[DFT (r2SCAN)] oxygen in an interstitial site at the interface of a CoSi2(001) film on Si(001), the interface having half a plane of Co atoms, 0.84×10¹⁴ per cm² (remark: an idealized interface; this method failed its lab check): ΔΦBn (doped − undoped) = -0.02 eV